DFT results

RbPoS3 in P-1 | r2SCAN+rVV10 | formation energy from the elements: -0.6 eV/atom
La4Sb3 in I-43d | r2SCAN+rVV10 | bulk modulus: 60 GPa
Fr4PtO4 in I4/m | r2SCAN+rVV10 | minimum Pt–O interatomic distance: 1.95 Å | minimum Fr–O interatomic distance: 2.88 Å
CuMoO₄ in P1̄, at 300 K | r2SCAN meta-GGA | κ_lat (a axis): 3.8 W/(m·K) | b-direction phonon thermal conductivity kph: 6.5 W/(m·K) | κL along c: 5.4 W/(m·K)
ZnNi5 in Cmmm | PBEsol+DMFT | largest long-lived d-shell local moment in the paramagnetic state: 0.252 μ_B | largest instantaneous d-shell moment m_inst: 1.012 μ_B | mass enhancement m*/m: 2.056
ZrNiAs in P63/mmc | HSE06 hybrid DFT | DOS within ~0.2 eV of EF: 0.480 states/eV per atom | shear modulus (VRH average): 83.95 GPa | isotropic Young's modulus in the Voigt–Reuss–Hill (VRH) scheme: 215.7 GPa | c11: 313.9 GPa | c12: 161.3 GPa | c13: 96.15 GPa
Sc₃V₆C₈ in R3̄ | r2SCAN meta-GGA | crystal density: 4.92 g/cc | formation energy with respect to competing phases: -23 meV per atom | E_coh: 6.62 eV/atom | DOS at the Fermi level: 0.17 per eV per atom
LiScI4 in P2/m | r2SCAN+D3(BJ) | formation energy from the elements: -1.7 eV/atom